DFT results

Formula	Space group	Theory	Remark	Result
TiHf₂NbC₄	C2/m, monoclinic	PBEsol	-	unit cell volume (16 atoms) 181.3 Å³; volume per atom 11.33 Å³
K₃BiV₂O₈	P3̄m1, trigonal	PBE+U	-	unit cell volume 249.2 Å³; number of formula units Z 1
SrCoRuO₅	P2₁/c, monoclinic	r2SCAN	-	unit cell volume 389.8 Å³; number of formula units Z 4
Ac₂PtSi₃	P6/mmm, hexagonal	r2SCAN	-	unit cell volume 284.5 Å³; number of atoms in the cell 12
Fe₂Nb₄O₁₃	C2/m, monoclinic	r2SCAN+U+rVV10	-	unit cell volume 500.5 Å³; number of atoms in the cell 38
NaLaSn₂O₆	Fm3̄m, cubic	SevenNet-0+D3(BJ) (machine-learned potential)	-	unit cell volume (40 atoms) 531.0 Å³
W2TiVO8	Pmmm	PBE	doubtful	unit cell volume 130.2 Å³; number of atoms in the cell 12
SrAg₂Al₂	P4/nmm, tetragonal	PET-OMat-S (machine-learned potential)	-	unit cell volume 223.9 Å³; number of atoms in the cell 10; volume per atom 22.39 Å³
SrCd₂As₂	P3̄m1, trigonal	r2SCAN	-	unit cell volume 129.8 Å³; number of atoms in the cell 5; volume per atom 25.96 Å³
rock-salt GeSe	-	PBE	-	unit cell volume 180.8 Å³; number of atoms in the cell 8
Cu₂MgTe₂	R3̄m, rhombohedral	optB86b-vdW	-	unit cell volume (hexagonal axes, Z = 3) 331.2 Å³
CrB-type ScSi	Cmcm	r2SCAN-L	-	unit cell volume (8 atoms) 143.5 Å³; volume per atom 17.94 Å³
La₂Pd₉Sb₃	Cmcm, orthorhombic	r2SCAN	-	unit cell volume 1065 Å³; number of formula units Z 4; volume per atom 19.02 Å³
Ga₂AlSbTe₃	Cm, monoclinic	PET-OMAD-S (machine-learned potential)	-	unit cell volume 424.3 Å³; number of atoms in the cell 14
MgAg₂SnS₄	P4̄2m, tetragonal	r2SCAN	-	unit cell volume (8 atoms) 190.9 Å³; volume per atom 23.87 Å³
MgNi₂In	P4/mmm, tetragonal	SOGGA	-	unit cell volume 56.48 Å³; number of atoms in the cell 4